Calculated properties

| compound | space group | functional | result |
|---|---|---|---|
| La2Ru2Zn | Immm | DFT-HSE06 | volume of the unit cell (10 atoms) 213.2 Å³ |
| NaLiNb2S4 | No. 164 | r²SCAN+D3(BJ) | volume of the unit cell (8 atoms) 131.9 Å³ |
| BaScHg2Al2 | No. 164 | DFT-HSE06 | volume of the unit cell (Z = 1) 151.6 Å³; volume per atom 25.27 Å³ |
| Sc3Al | No. 221 | mBEEF | volume of the unit cell (4 atoms) 87.21 Å³ |
| lanthanum yttrium oxide | No. 12 | DFT-PBEsol | volume of the unit cell (Z = 4) 294.0 Å³ |
| HfGeTi2O8 | Pmm2 | MACE-MPA-0+D3(BJ) (machine-learned potential) | volume of the unit cell 139.3 Å³; number of atoms in the cell 12; volume per atom 11.61 Å³ |
| InGa4PSb4 | No. 82 | DFT-r2SCAN | volume of the unit cell (20 atoms) 559.1 Å³ |
| Lu3PbC | No. 221 | LAK | volume of the unit cell (Z = 1) 112.8 Å³; volume per atom 22.55 Å³ |